Simulation summary

r2SCAN predicts that Zr7Rh2Pt2 intermetallic (Imm2) has an electronic density of states at the Fermi level N(E_F) of 0.89 per eV per atom.